First-principles data

formula & symmetry & method & result \\
\hline
MgZr$_{3}$O & #221 & DFT-r2SCAN & G 24.3 GPa; Young's modulus 68.4 GPa; ν 0.41; mass per unit volume 5.70 g cm⁻³; bulk modulus B 123 GPa; elastic anisotropy (universal index) 1.6 \\
thortveitite-type scandium pyrogermanate & - & DFT-r2SCAN & G 61 GPa; Young's modulus 161 GPa \\
W$_{5}$Mo$_{4}$Cr & #123 & DFT-r2SCAN & G 141 GPa; Young's modulus 364 GPa; ν 0.30; mass per unit volume 14.7 g cm⁻³; bulk modulus B 297 GPa; elastic anisotropy (universal index) 0.14 \\
Hf$_{4}$InGaC$_{2}$ & #160 & DFT-r2SCAN & G 90 GPa; Young's modulus 223 GPa \\
Ba$_{2}$Bi$_{2}$O$_{5}$ & #14 & DFT-r2SCAN & G 25 GPa; Young's modulus 64 GPa \\
La3GaO & P4/mmm & DFT-r2SCAN & G 20.9 GPa; Young's modulus 55.9 GPa; ν 0.34; mass per unit volume 6.84 g cm⁻³; bulk modulus B 55.6 GPa; elastic anisotropy (universal index) 2.2 \\
MgHf$_{2}$In$_{3}$ & #65 & DFT-r2SCAN & G 54.5 GPa; Young's modulus 136 GPa; ν 0.25; mass per unit volume 9.42 g cm⁻³; bulk modulus B 89.8 GPa; elastic anisotropy (universal index) 0.31 \\
Ca$_{4}$SiAs & #123 & DFT-r2SCAN & G 26.8 GPa; Young's modulus 66.4 GPa; ν 0.24; mass per unit volume 2.49 g cm⁻³; bulk modulus B 41.9 GPa; elastic anisotropy (universal index) 0.58 \\